DFT results

Task: estimate the time-dependent r2SCAN result for willemite-II N4Si3.
Answer: TDDFT principal electron energy-loss peak position 25.1 eV

Q: What does time-dependent LDA give for MgS2 in Pnnm?
A: The TDDFT principal electron energy-loss peak position is 19.0 eV.

Q: What does time-dependent LDA give for Os4PtBe3 in P4/mmm?
A: The TDDFT principal electron energy-loss peak position is 28.8 eV.

Q: What does time-dependent r2SCAN give for Be2PtRu in Fm-3m?
A: The TDDFT principal electron energy-loss peak position is 26.0 eV.

Task: estimate the time-dependent LDA result for PbCl4 in P-43m.
Answer: TDDFT principal electron energy-loss peak position 19.9 eV

Q: What does time-dependent LDA give for α-B in R-3m?
A: The TDDFT principal electron energy-loss peak position is 25.0 eV.

Task: estimate the time-dependent LDA result for AlSi5TcW2 in P4/nmm.
Answer: TDDFT principal electron energy-loss peak position 21.8 eV

Q: What does time-dependent LDA give for Tc2Pt2B in P3m1?
A: The TDDFT principal electron energy-loss peak position is 29.8 eV.

Task: estimate the time-dependent r2SCAN result for BC2N in R3m.
Answer: TDDFT principal electron energy-loss peak position 33.1 eV

Q: What does time-dependent LDA give for HKS in R3m?
A: The TDDFT principal electron energy-loss peak position is 25.6 eV.

Task: estimate the time-dependent LDA result for Rb2SSe2 in Cmc21.
Answer: TDDFT principal electron energy-loss peak position 21.2 eV

Q: What does time-dependent LDA give for FeLiP in P4/nmm?
A: The TDDFT principal electron energy-loss peak position is 19.2 eV.

Q: What does time-dependent r2SCAN give for Li2Mo3Ir15 in Cmmm?
A: The TDDFT principal electron energy-loss peak position is 30.6 eV.

Task: estimate the time-dependent LDA result for Li2ThCl6 in P312.
Answer: TDDFT principal electron energy-loss peak position 23.1 eV

Task: estimate the time-dependent r2SCAN result for AlB6W2 in R-3m.
Answer: TDDFT principal electron energy-loss peak position 25.1 eV

Q: What does time-dependent LDA give for Os2Zr in P63/mmc?
A: The TDDFT principal electron energy-loss peak position is 23.4 eV.

Q: What does time-dependent r2SCAN give for N2Sr in I4/mmm?
A: The TDDFT principal electron energy-loss peak position is 30.8 eV.

Task: estimate the time-dependent r2SCAN result for Al2N4W in Fd-3m.
Answer: TDDFT principal electron energy-loss peak position 24.8 eV

Q: What does time-dependent LDA give for La2Rh5B4 in Fmmm?
A: The TDDFT principal electron energy-loss peak position is 28.7 eV.

Task: estimate the time-dependent r2SCAN result for HfRu3B in Pm-3m.
Answer: TDDFT principal electron energy-loss peak position 24.1 eV

Task: estimate the time-dependent r2SCAN result for BPt4 in R3c.
Answer: TDDFT principal electron energy-loss peak position 31.9 eV

Q: What does time-dependent LDA give for B2BeCoIr in P4/nmm?
A: The TDDFT principal electron energy-loss peak position is 26.3 eV.

Task: estimate the time-dependent r2SCAN result for BHRu2 in P63/mmc.
Answer: TDDFT principal electron energy-loss peak position 30.2 eV

Q: What does time-dependent LDA give for MgMnS4 in P21/c?
A: The TDDFT principal electron energy-loss peak position is 20.0 eV.